Calculated properties

compound & space group & theory & result \\
\hline
Zn4Hg4SeSTe6 & Cm & PBEsol & unit cell volume 940.3 Å³; number of formula units Z 2 \\
ruthenium cobalt titanium silicide (RuCo$_{2}$TiSi$_{4}$) & R$\bar{3}$m & PBE & unit cell volume (hexagonal axes) 304.8 Å³; number of formula units Z 3 \\
Mn$_{2}$Fe intermetallic & Cmcm & r2SCAN & unit-cell volume 162.6 Å³; number of formula units Z 4; volume per atom 13.55 Å³ \\
Fe$_{2}$CrMn intermetallic & Immm & PBEsol & volume of the unit cell 86.51 Å³; number of formula units Z 2; volume per atom 10.81 Å³ \\
lead silicide (PbSi$_{5}$) & C2/m & PET-OMat-S (machine-learned potential) & volume of the unit cell 559.8 Å³; number of atoms in the cell 24; volume per atom 23.33 Å³ \\
K$_{4}$Sb$_{2}$Br$_{3}$Cl$_{9}$ & P$\bar{1}$ & HSEsol & unit-cell volume 1102 Å³; number of formula units Z 2 \\
ZrAuGa intermetallic & P$\bar{6}$m2 & r2SCAN & unit cell volume 111.1 Å³; number of formula units Z 2; volume per atom 18.51 Å³ \\
ScIrAl intermetallic & Pnma & r2SCAN & unit cell volume (12 atoms) 205.7 Å³ \\
PtAuSn$_{6}$ intermetallic & R$\bar{3}$ & r2SCAN & unit cell volume (hexagonal axes, 24 atoms) 600.6 Å³; volume per atom 25.02 Å³ \\
Sn$_{2}$Cs$_{2}$Br$_{3}$I$_{3}$ & Pmmm & PBE & cell volume V 456.9 Å³; number of formula units Z 1 \\
strontium indium oxide (Sr$_{3}$InO) & Pm$\bar{3}$m & r2SCAN+rVV10 & volume of the conventional unit cell 138.8 Å³; number of atoms in the cell 5 \\
Zr$_{8}$V intermetallic & I4/mmm & PBEsol & cell volume V 376.9 Å³; number of formula units Z 2 \\
Y$_{2}$Se$_{2}$Te & I$\bar{4}$m2 & PBEsol & unit-cell volume (10 atoms) 329.0 Å³ \\
calcium nickel palladium nitride (Ca$_{2}$NiPdN) & P4/mmm & r2SCAN & cell volume V (5 atoms) 87.40 Å³ \\
NbZrBaNaO$_{6}$ & F$\bar{4}$3m & optB88-vdW & conventional cell volume 557.7 Å³; number of formula units Z 4 \\
ReCd$_{31}$O$_{16}$Te$_{16}$ & C2 & r2SCAN & volume of the unit cell 3036 Å³; number of formula units Z 2 \\
manganese rhodium cobalt germanide (MnRhCoGe) & F$\bar{4}$3m & r2SCAN & unit cell volume 204.7 Å³; number of atoms in the cell 16; volume per atom 12.80 Å³ \\
lanthanum copper nitride (La$_{2}$CuN$_{3}$) & Immm & MACE-MPA-0 (machine-learned potential) & volume of the conventional unit cell 181.5 Å³; number of formula units Z 2 \\
strontium lanthanum platinum antimonide (SrLaPt$_{2}$Sb$_{2}$) & P$\bar{3}$m1 & r2SCAN & unit cell volume (Z = 1) 158.9 Å³ \\
3R-MoSe$_{2}$ & - & LDA & unit cell volume (hexagonal axes, Z = 3) 173.8 Å³; volume per atom 19.31 Å³ \\
cobalt nickel antimonide (CoNi$_{2}$Sb$_{8}$) & P$\bar{1}$ & HSE06 & unit-cell volume (11 atoms) 240.9 Å³ \\
Hf$_{3}$ZrMn$_{8}$ intermetallic & P3m1 & PBEsol & volume of the conventional unit cell 162.6 Å³; number of formula units Z 1 \\
TiFr$_{2}$Te$_{3}$O$_{12}$ & R$\bar{3}$m & r2SCAN & volume of the conventional unit cell (hexagonal axes) 799.2 Å³; number of formula units Z 3 \\
Ag2MgZrSeS3 & Pm & PBEsol & unit-cell volume (8 atoms) 167.8 Å³; volume per atom 20.97 Å³ \\